Computed values

Compound & Space group & Theory & Remark & Result \\
\hline
K$_{3}$VO$_{4}$ & I$\bar{4}$2m & DFT-HSE06 & - & cell volume V (Z = 2) 324.5 Å³ \\
K$_{3}$ScBr$_{6}$ & P2$_{1}$/c & DFT-HSE06 & - & unit-cell volume (20 atoms) 706.2 Å³ \\
Ga3Al2InN6 & P31m & rev-vdW-DF2 & - & unit cell volume (Z = 1) 143.7 Å³; volume per atom 11.98 Å³ \\
LiScBi$_{2}$O$_{6}$ & R3 & DFT-PBEsol & - & unit cell volume (hexagonal axes, Z = 3) 401.9 Å³ \\
NaLiO2 & P-6m2 & OFR2 & - & cell volume 43.16 Å³; number of formula units Z 1 \\
Mn$_{6}$Zn$_{7}$ & R$\bar{3}$m & DFT-PBEsol & not the ground state; doubtful: the run may have ended in a false, metastable or unconverged electronic or spin state & volume of the unit cell (hexagonal axes, Z = 3) 497.0 Å³; volume per atom 12.74 Å³ \\
rhombohedral NdOF & R$\bar{3}$m & DFT-r2SCAN & - & cell volume (hexagonal axes, 18 atoms) 269.1 Å³ \\
Pd$_{8}$In & I4/mmm & DFT-r2SCAN & - & cell volume (18 atoms) 276.4 Å³ \\
InGaAlP$_{3}$ & P3m1 & DFT-PBE & - & volume of the unit cell 135.5 Å³; number of formula units Z 1; volume per atom 22.58 Å³ \\
CuSnBi & P6$_{3}$mc & HISS & - & cell volume (Z = 2) 149.7 Å³ \\
YInGa$_{2}$N$_{4}$ & Cm & DFT-PBE & - & volume of the conventional unit cell 196.5 Å³; number of atoms in the cell 16 \\
CuAuTe$_{4}$ & P2/c & r²SCAN+rVV10 & - & unit cell volume (Z = 2) 322.0 Å³; volume per atom 26.83 Å³ \\
GaInSb$_{2}$ & P3m1 & DFT-PBE & - & unit-cell volume 134.2 Å³; number of formula units Z 1; volume per atom 33.54 Å³ \\
zircon LuVO$_{4}$ & - & PBE+U & - & volume of the conventional unit cell 315.1 Å³; number of formula units Z 4; volume per atom 13.13 Å³ \\
Ba2La2ZnW2O12 & R-3 & DFT-r2SCAN & - & conventional cell volume (hexagonal axes) 774.3 Å³; number of formula units Z 3; volume per atom 13.58 Å³ \\
Mg$_{2}$TaN$_{3}$ & C2/m & optPBE-vdW & - & cell volume 254.5 Å³; number of formula units Z 4; volume per atom 10.61 Å³ \\
CaCo$_{2}$O$_{4}$ & Pnma & r²SCAN+U & - & conventional cell volume 261.5 Å³; number of atoms in the cell 28 \\
PbZnSn$_{2}$Se$_{4}$ & C2/m & DFT-PBEsol & - & volume of the conventional unit cell 398.3 Å³; number of atoms in the cell 16 \\
NiS3 & P21 & DFT-PBE & - & conventional cell volume 397.1 Å³; number of atoms in the cell 16 \\
BaLaN$_{4}$ & C2 & r²SCAN+SOC & - & unit cell volume (12 atoms) 195.9 Å³ \\
Ba$_{2}$SrCaTi$_{4}$O$_{12}$ & I4/mmm & DFT (LDA) & - & cell volume V 468.0 Å³; number of formula units Z 2; volume per atom 11.70 Å³ \\
AlReCl$_{8}$ & Cmcm & r²SCAN+rVV10 & - & cell volume V 1031 Å³; number of atoms in the cell 40 \\
Hg$_{3}$Ga$_{3}$Te$_{2}$SeI$_{3}$ & P31m & PET-MAD-S 1.6+D3(BJ) (machine-learned potential) & - & conventional cell volume (12 atoms) 381.0 Å³; volume per atom 31.75 Å³ \\
MnGeO$_{3}$ & R3c & DFT-PBEsol & not the ground state & cell volume (hexagonal axes, 30 atoms) 300.0 Å³; volume per atom 10.00 Å³ \\